Calculated properties

BiPd2Pt4 (No. 12) | r2SCAN | E above hull: 47 meV atom⁻¹ | E_coh: 4.81 eV atom⁻¹ | DOS(EF): 0.83 per eV per atom | γ_band: 13.65 mJ/(mol K²) | ρ: 17.35 g/cm3 | DFT+SOC formation energy: -0.023 eV atom⁻¹
L12 NiPt3 (Pm-3m) | PBEsol+DMFT at 600 K with a fixed double counting | magnetic-ion contribution to the states at the poorer edge of the DMFT gap (0 if there is no gap or a wide band sets it): 0.00 % | electronic heat capacity coefficient by DMFT: 28.4 mJ/(mol K²)
SrCaCo(PO4)2 (P-1) | r²SCAN+U | vibrational entropy S_vib at T = 50 K: 17 J/(mol K) | vibrational entropy S_vib at T = 100 K: 64 J/(mol K) | vibrational entropy S_vib at T = 200 K: 160 J/(mol K) | vibrational entropy S_vib at T = 298 K: 240 J/(mol K) | vibrational entropy S_vib at T = 600 K: 420 J/(mol K) | vibrational entropy S_vib at T = 1000 K: 572 J/(mol K)
Ir6O19Sr4 (No. 197) | r2SCAN | E above hull: 0.0 meV atom⁻¹ | E_coh: 5.14 eV atom⁻¹ | DOS(EF): 0.20 per eV per atom | γ_band: 13.6 mJ/(mol K²) | ρ: 7.53 g/cm3 | DFT+SOC formation energy: -1.582 eV atom⁻¹
MoS3SeV (No. 6) | PBEsol+DMFT | γ: 9.636 mJ/(mol K²)
Ac3PbTe2 (No. 71) | r²SCAN+rVV10 | E above hull: 0.0 meV atom⁻¹ | E_coh: 4.79 eV atom⁻¹ | DOS(EF): 0.34 per eV per atom | γ_band: 4.80 mJ/(mol K²) | ρ: 8.20 g/cm3 | DFT+SOC formation energy: -1.527 eV atom⁻¹
Pt3Si4Y2Zn (No. 115) | r2SCAN | E above hull: 0.0 meV atom⁻¹ | E_coh: 5.58 eV atom⁻¹ | DOS(EF): 0.27 per eV per atom | γ_band: 6.4 mJ/(mol K²) | ρ: 9.13 g/cm3 | DFT+SOC formation energy: -1.036 eV atom⁻¹
Pt2RuZn (No. 119) | PBEsol+DMFT | γ: 10.244 mJ/(mol K²)
Cu3In (No. 221) | PET-OMAD-S (machine-learned potential) | lowest zone-center optical phonon frequency (negative if imaginary): 114.3 cm^-1 | mean linear thermal expansivity at 300 K: 18.77 ×10⁻⁶ K⁻¹ | Gruneisen gamma at 300 K: 2.235 | molar heat capacity at constant pressure and 300 K: 99.92 J/(mol K) | entropy at 298.15 K: 155.00 J/(mol K)
ordered Ta0.5Nb0.5S2 (No. 164), m/n superlattice, m = 2, n = 2 | PBEsol+DMFT | γ: 4.722 mJ/(mol K²)
In2TiZnN (P4/mmm) | PBEsol+DMFT | γ: 10.600 mJ/(mol K²)
Ba5LiNb4O15 (No. 166) | r2SCAN | E above hull: 2 meV atom⁻¹ | E_coh: 6.34 eV atom⁻¹ | DOS(EF): 0.11 per eV per atom | γ_band: 6.5 mJ/(mol K²) | ρ: 6.23 g/cm3